Simulation summary

According to r2SCAN+rVV10, CdI2-type HfTe2 has a barrier to sliding of 2.99 meV/Å² and a barrier to sliding, at the harder gap if there are two of 2.99 meV/Å².

At the r2SCAN with HSE06 band edges level, Cl on O's site in CaGe2O5 (space group Pbam) (site 4g at 0.16 0.06 0) (remark: further charges may be stable) shows a unpaired electrons (charge +1) of 0.00 and a unpaired electrons (charge 0) of 1.